At the PBEsol+DMFT level, CoIn2 (space group P4/mmm) shows an electronic specific heat coefficient of 6.753 mJ/(mol K²).
When Co3N (hexagonal close-packed) is measured, the density is 7.92 g/cm³. According to r2SCAN meta-GGA, epsilon-Co₃N has an E_hull of 174 meV/atom, an atomization energy per atom of 4.57 eV/atom, an electronic density of states at the Fermi level N(EF) of 0.43 per eV per atom, a Sommerfeld parameter γ from the bare DOS at EF of 4.00 mJ/(mol K²) and a mass per unit volume of 8.19 g/cm3.